Q: What does HSE06 give for CaWO4 (I41/a)?
A: The volume of the conventional unit cell is 317.3 Å³ and the number of formula units Z is 4.

Q: What does r2SCAN+rVV10 give for trigonal MoZr₅N₆ (P-3m1)?
A: The volume of the conventional unit cell is 139.7 Å³ and the number of formula units Z is 1.